crystal	space group	functional	mean atomic volume [Å³/atom]
Sr3NAs	Pm-3m	WC	25.8